Computed values

Crystal & Symmetry & Functional & Result & lab value \\
\hline
orthorhombic beryllium silicon nitride & - & DFT (PBE) & crystallographic density D$_x$ 3.19 g cm⁻³; energy relative to competing phases -136 meV per atom; cohesive energy (E$_{coh}$) 5.91 eV/atom & density = 3.24 g/cm³ (298 K, X-ray) \\
Y$_2$ScGa$_6$ & P6/mmm, No. 191 & DFT (r2SCAN) & crystallographic density D$_x$ 5.88 g cm⁻³; energy relative to competing phases 28 meV per atom; cohesive energy (E$_{coh}$) 3.95 eV/atom; DOS at the Fermi level 0.38 per eV per atom & - \\
LaNi$_2$In & Pmma, No. 51 & DFT (r2SCAN) & crystallographic density D$_x$ 7.97 g cm⁻³; cohesive energy (E$_{coh}$) 4.33 eV/atom; DOS at the Fermi level 0.52 per eV per atom & - \\
Nb$_3$Si$_2$ & P4/mbm, No. 127 & DFT (r2SCAN) & crystallographic density D$_x$ 7.01 g cm⁻³; energy relative to competing phases 16 meV per atom; cohesive energy (E$_{coh}$) 6.43 eV/atom; DOS at the Fermi level 0.66 per eV per atom & - \\
ThPt$_5$ & P6/mmm, No. 191 & r2SCAN+rVV10 & crystallographic density D$_x$ 18.33 g cm⁻³; energy relative to competing phases -35 meV per atom; cohesive energy (E$_{coh}$) 7.01 eV/atom; DOS at the Fermi level 0.76 per eV per atom & - \\
BaSrI$_3$ & Cmc2$_1$, No. 36 & r2SCAN+rVV10 & crystallographic density D$_x$ 4.74 g cm⁻³; energy relative to competing phases 33 meV per atom; cohesive energy (E$_{coh}$) 3.51 eV/atom & - \\
LaCoGeH & P4/nmm, No. 129 & DFT (r2SCAN) & crystallographic density D$_x$ 6.84 g cm⁻³; energy relative to competing phases 22 meV per atom; cohesive energy (E$_{coh}$) 4.37 eV/atom; DOS at the Fermi level 0.45 per eV per atom & - \\
LiIn2Se3I & Cm & r2SCAN+rVV10 & crystallographic density D$_x$ 4.80 g cm⁻³; energy relative to competing phases 16 meV per atom; cohesive energy (E$_{coh}$) 3.21 eV/atom & - \\
manganese(II) perrhenate & C2/m, No. 12 & r2SCAN+U+rVV10 & crystallographic density D$_x$ 5.78 g cm⁻³; energy relative to competing phases -62 meV per atom & MnRe2O8 (phase not stated): density = 5.12 g/cm³ \\
α-molybdenum(VI) oxide & Pnma, No. 62 & r2SCAN+rVV10 & crystallographic density D$_x$ 4.83 g cm⁻³; energy relative to competing phases 24 meV per atom; cohesive energy (E$_{coh}$) 5.71 eV/atom & density = 4.692 g/cm³ (molybdite, orthorhombic, 294 K), cohesive energy = 2136 kJ/mol (orthorhombic, atomization energy at 0 K) \\
SrAcMnFeO$_6$ & F$\bar{4}$3m, No. 216 & r2SCAN+U & crystallographic density D$_x$ 7.30 g cm⁻³ & - \\
Ar$_2$SrMoF$_6$ & Fm$\bar{3}$m, No. 225 & r2SCAN+U & crystallographic density D$_x$ 3.60 g cm⁻³; energy relative to competing phases 6 meV per atom & - \\
NaZn4Sb3 & P-6m2 & DFT (r2SCAN) & crystallographic density D$_x$ 5.37 g cm⁻³; energy relative to competing phases 18 meV per atom; cohesive energy (E$_{coh}$) 2.00 eV/atom; DOS at the Fermi level 0.04 per eV per atom & - \\
CsBaTa$_2$S$_6$ & P2$_1$/m, No. 11 & DFT (r2SCAN) & crystallographic density D$_x$ 5.27 g cm⁻³; energy relative to competing phases -1 meV per atom; cohesive energy (E$_{coh}$) 5.23 eV/atom; DOS at the Fermi level 0.09 per eV per atom & - \\
KCuSe & P6$_3$/mmc, No. 194 & DFT (r2SCAN) & crystallographic density D$_x$ 4.18 g cm⁻³; energy relative to competing phases 10 meV per atom & - \\
CaNi$_3$Si$_2$ & P6/mmm, No. 191 & DFT (r2SCAN) & crystallographic density D$_x$ 5.47 g cm⁻³; cohesive energy (E$_{coh}$) 4.82 eV/atom; DOS at the Fermi level 0.66 per eV per atom & - \\
carbon nitride & P$\bar{4}$3m, No. 215 & DFT (r2SCAN) & crystallographic density D$_x$ 3.76 g cm⁻³; cohesive energy (E$_{coh}$) 5.33 eV/atom & C3N4 (cubic (c-C3N4), primitive): density = 2.62 g/cm³ (X-ray density, recovered to ambient, X-ray diffraction) \\
cobalt metavanadate & P2$_1$/c, No. 14 & DFT (r2SCAN) & crystallographic density D$_x$ 4.79 g cm⁻³; energy relative to competing phases 24 meV per atom; cohesive energy (E$_{coh}$) 5.67 eV/atom & - \\
NaYTc$_2$O$_6$ & R3, No. 146 & DFT (r2SCAN) & crystallographic density D$_x$ 5.36 g cm⁻³; energy relative to competing phases 77 meV per atom; cohesive energy (E$_{coh}$) 5.71 eV/atom & - \\
HoCuAs$_2$ & P4/nmm, No. 129 & DFT (r2SCAN) & crystallographic density D$_x$ 8.54 g cm⁻³; energy relative to competing phases -23 meV per atom; DOS at the Fermi level 0.19 per eV per atom & - \\
UNi$_2$ & P6/mmm, No. 191 & DFT (r2SCAN) & crystallographic density D$_x$ 13.40 g cm⁻³; cohesive energy (E$_{coh}$) 5.05 eV/atom; DOS at the Fermi level 0.553 per eV per atom & UNi2 (C14, P63/mmc): density = 13.46 g/cm³ \\
HoScO$_2$Br$_2$ & Pmmn, No. 59 & r2SCAN+rVV10 & crystallographic density D$_x$ 5.54 g cm⁻³; energy relative to competing phases 12 meV per atom & - \\
germanium diiodide & Fd$\bar{3}$m, No. 227 & DFT (r2SCAN) & crystallographic density D$_x$ 4.84 g cm⁻³; energy relative to competing phases -13 meV per atom; cohesive energy (E$_{coh}$) 2.44 eV/atom & GeI2 (P-3m1): cohesive energy = 2.31 eV per atom (heats of formation) \\
lanthanum monobromide & R$\bar{3}$m, No. 166 & r2SCAN+rVV10 & crystallographic density D$_x$ 6.43 g cm⁻³; cohesive energy (E$_{coh}$) 4.41 eV/atom; DOS at the Fermi level 0.509 per eV per atom & - \\